DFT results

Calculations on C10H8Br2Fe in P21 with HSE06+D3(BJ) yield a unit-cell volume of 483.1 Å³, a number of formula units Z of 2 and a volume per atom of 11.50 Å³.
With r2SCAN, we obtain for NaSc2O3 in P-3m1 a unit-cell volume of 68.58 Å³ and a number of formula units Z of 1.
Calculations on CuBr2 in I-42d with r2SCAN+rVV10 yield a unit-cell volume (Z = 4) of 322.7 Å³.
With SevenNet-l3i5 (machine-learned potential), we obtain for Au2AgPd in P-6m2 a unit-cell volume of 69.73 Å³ and a number of atoms in the cell of 4.
With EAM (force field), we obtain for PtCoAl in Pnma a unit-cell volume of 164.7 Å³ and a number of atoms in the cell of 12.
Calculations on HfMn6Ge6 in P6/mmm with r2SCAN yield a unit-cell volume (Z = 1) of 182.5 Å³.
Calculations on ordered W0.25Mo0.75S2 in P-6m2 with r2SCAN+rVV10 yield a unit-cell volume of 217.0 Å³, a number of atoms in the cell of 12 and a volume per atom of 18.08 Å³.
With r2SCAN+U, we obtain for CsLaFe12O20 in F23 a unit-cell volume (Z = 4) of 2078 Å³ and a volume per atom of 15.28 Å³.
Calculations on Cr12Co3Ru in Fm-3 with r2SCAN yield a unit-cell volume (Z = 4) of 725.7 Å³ and a volume per atom of 11.34 Å³.
With MACE-MPA-0 (machine-learned potential), we obtain for ScCuSe2 in P3m1 a unit-cell volume (4 atoms) of 85.70 Å³ and a volume per atom of 21.42 Å³.
Calculations on AgZn2InTe4 in I-42m with r2SCAN+rVV10 yield a unit-cell volume (16 atoms) of 490.7 Å³.
Calculations on fergusonite DyNbO4 with PBEsol yield a unit-cell volume of 291.2 Å³, a number of formula units Z of 4 and a volume per atom of 12.14 Å³.
Calculations on SnSiO4 in Cc with MACE-MPA-0+D3(BJ) (machine-learned potential) yield a unit-cell volume of 882.5 Å³, a number of formula units Z of 8 and a volume per atom of 18.39 Å³.
Calculations on Ga2Al3Sb5 in I-4m2 with MACE-MPA-0 (machine-learned potential) yield a unit-cell volume of 597.0 Å³ and a number of formula units Z of 2.
With r2SCAN, we obtain for Sr2AgGa3 in Pmm2 a unit-cell volume of 156.1 Å³, a number of formula units Z of 1 and a volume per atom of 26.02 Å³.
With r2SCAN, we obtain for La2Ni2I in P-6m2 a unit-cell volume (5 atoms) of 130.6 Å³ and a volume per atom of 26.11 Å³.
Calculations on SrAlBO4 in P63 with PBE yield a unit-cell volume of 169.5 Å³ and a number of atoms in the cell of 14.
With PET-OMat-S+D3(BJ) (machine-learned potential), we obtain for MoSeTe in R3m a unit-cell volume (hexagonal axes) of 195.4 Å³ and a number of formula units Z of 3.
With r2SCAN, we obtain for NiPd in Cmcm a unit-cell volume (8 atoms) of 103.6 Å³ and a volume per atom of 12.95 Å³.
With r2SCAN, we obtain for Ti3Mo in Fm-3m a unit-cell volume of 264.5 Å³ and a number of formula units Z of 4.
Calculations on Sb2Se2Te in R-3m with PET-OMat-S+D3(BJ) (machine-learned potential) yield a unit-cell volume (hexagonal axes, 15 atoms) of 422.8 Å³ and a volume per atom of 28.19 Å³.
With PET-OMat-S (machine-learned potential), we obtain for Ti5W3 in Im-3m a unit-cell volume (Z = 2) of 260.3 Å³.
Calculations on Mg2AgZn2Hg in C2/m with HSE06 yield a unit-cell volume of 223.5 Å³, a number of atoms in the cell of 12 and a volume per atom of 18.63 Å³.
Calculations on ordered NaAl0.5Ga0.5Te2 in Pc with PBEsol yield a unit-cell volume of 528.1 Å³, a number of atoms in the cell of 16 and a volume per atom of 33.00 Å³.
Calculations on ordered In0.4Ga0.4Al0.2P in Cm with PBEsol yield a unit-cell volume of 442.4 Å³ and a number of atoms in the cell of 20.
Calculations on Li2AlIrO4 in P2/m with r2SCAN yield a unit-cell volume of 71.43 Å³ and a number of formula units Z of 1.
With SevenNet-0 (machine-learned potential), we obtain for CeZnCuO4 in I4mm a unit-cell volume of 174.1 Å³ and a number of atoms in the cell of 14.
Calculations on NbW2Mo3 in Cmm2 with PBE yield a unit-cell volume of 195.1 Å³, a number of formula units Z of 2 and a volume per atom of 16.25 Å³.
Calculations on KLaSn3Te5 in R3m with HSE06+D3 yield a unit-cell volume (hexagonal axes, 30 atoms) of 992.7 Å³.
Calculations on LaCd3Bi3 in R3m with r2SCAN yield a unit-cell volume (hexagonal axes) of 709.2 Å³ and a number of atoms in the cell of 21.
With vdW-DF-C09, we obtain for Ti3Si5 in P-62m a unit-cell volume (8 atoms) of 114.6 Å³.
With HSE06, we obtain for VNb5N6 in P-62m a unit-cell volume (12 atoms) of 121.5 Å³.